Computed values

With vdW-DF, we obtain for tetragonal SiSnZn5 (No. 123) a cell volume V of 131.1 Å³ and a number of atoms in the cell of 7.